Computed values

According to r²SCAN, FeIr intermetallic [C2/m, #12] has a density of states at the Fermi level with spin-orbit coupling of 0.74 per eV per atom and a cohesive energy per atom with spin-orbit coupling (SOC) of 5.62 eV per atom. According to r²SCAN, Rh5IrZn6 intermetallic [Cmmm, #65] has a density of states at the Fermi level with spin-orbit coupling of 0.57 per eV per atom and a cohesive energy per atom with spin-orbit coupling (SOC) of 3.85 eV per atom. At the r²SCAN level, the tantalum iron phosphide Ta4FeP [P4/mcc, #124] shows a density of states at the Fermi level with spin-orbit coupling of 0.48 per eV per atom and a cohesive energy per atom with spin-orbit coupling (SOC) of 6.73 eV per atom. According to r²SCAN, Sc4In3Sn [Pmm2] has a density of states at the Fermi level with spin-orbit coupling of 0.85 per eV per atom.